| formula | symmetry | system | method | remark | result |
|---|---|---|---|---|---|
| rhombohedral Al₃NaFr₂F₁₂ | R3̄m | - | r²SCAN | - | nearest-neighbour Al–F distance 1.76 Å; nearest-neighbour Na–F distance 2.28 Å; nearest-neighbour Fr–F distance 3.09 Å |
| orthorhombic MnKRb₂O₄ | Imm2 | - | r²SCAN+U | - | saturation magnetic polarisation J_s 0.14 T |
| cubic Rh₃PrC | Pm3̄m | (111) slab, outermost layer half a plane of C, subsurface PrRh₃ | r²SCAN | - | specific surface energy 1.5 J/m2 |
| beta-dipotassium sulfate | - | n-type carriers | HSE06 + spin-orbit coupling | - | thermopower S with 1e+18 carriers/cm³ at 600 K -497 μV K⁻¹; thermopower S with 1e+19 carriers/cm³ at 600 K -301 μV K⁻¹; thermopower S with 1e+20 carriers/cm³ at 600 K -126 μV K⁻¹ |
| I41/amd Mo2N(101) on C2/c Ta2O5(110) | - | - | r²SCAN+rVV10 with HSE06 band edges | this method failed a lab check: a barrier's change between two metals on one substrate | E_c − E_F at the interface 0.768 eV; E_F − E_v at the interface 3.92 eV |
| rhombohedral CaCN₂(011̄2) grown on cubic SiC₂N₄(110) | - | - | r²SCAN+rVV10 | - | work of separation W_sep 0.759 J/m2; d_min (film–substrate) 1.73 Å; interface dipole (ID) -0.793 eV |
| rhombohedral LaBa₂SbO₆ | R3̄ | (112̄0) slab, outermost layer half a plane of O, subsurface O | r²SCAN | - | Δz of surface O (positive away from the slab center) -0.50 Å |
| BeSiN2 | P41212 | - | r²SCAN | - | r2SCAN-BTE κ_l ∥ a at room temperature 101.35 W/mK; phonon thermal conductivity along b at room temperature from r²SCAN Boltzmann transport calculations 101.35 W/mK; κ_L along c at room temperature (r2SCAN-BTE) 146.16 W/mK; Λ at κ_cum/κ_L = 0.5 (r2SCAN phonon BTE, 300 K) 240.1 nm; lattice contribution to the thermal conductivity at room temperature (directional average, single isotope per element, r2SCAN + BTE) 118.90 W/mK; four-phonon contribution to the total scattering rate of heat-carrying phonons at room temperature (BTE, r2SCAN) 2.0 % |
| AlGaAs (Al content 18.75%)/InGaP (In content 31.25%) interface, pseudomorphic on GaAs(001) | - | - | HSE06 + spin-orbit coupling | - | conduction band lineup (In₀.₃₁₂₅Ga₀.₆₈₇₅P measured from Al₀.₁₈₇₅Ga₀.₈₁₂₅As) 0.135 eV; valence band lineup (Al₀.₁₈₇₅Ga₀.₈₁₂₅As measured from In₀.₃₁₂₅Ga₀.₆₈₇₅P) 0.291 eV; computed bandgap of Al₀.₁₈₇₅Ga₀.₈₁₂₅As 1.534 eV; computed bandgap of In₀.₃₁₂₅Ga₀.₆₈₇₅P 1.960 eV |
| Ca₂Ge₀.₈₇₅Si₀.₁₂₅O₄ | Pnma | randomly substituted solid solution | r²SCAN | - | formation enthalpy -2.9 eV atom⁻¹ |
| Si4Ge3Sn | Pm | - | PET-OMat-S (machine-learned potential) | - | min. optical phonon freq. at Γ (imag. as negative) 52.22 1/cm |
| trigonal YH₂Br | P3̄m1 | - | HSE | - | computed band gap 2.4 eV |
| rock-salt LiI(100) grown on rhombohedral InSe(0001) | - | - | r²SCAN+rVV10 | - | work of separation W_sep 0.188 J/m2; d_min (film–substrate) 3.74 Å; interface dipole (ID) -0.138 eV |
| orthorhombic gallium orthotantalate | Cmmm | - | r²SCAN | - | wavenumber ν̃ of the most intense IR line 289 1/cm; absolute infrared intensity of the most intense band 2349 km/mol; combined IR intensity of all vibrational modes 7435 km/mol; largest ω_LO among the polar modes 802 1/cm |
| orthorhombic MnCa₃N₃ | Cmcm | - | r²SCAN | - | conduction-band effective mass 1.10 m_e |
| monoclinic ZnBa₂O₃ | C2/c | substitutional Li impurity at the Zn site (Li(Zn)) | HSE | - | (+1/−1) transition level above the valence band 0.73 eV; (+1/−1) transition level below the conduction band 3.68 eV |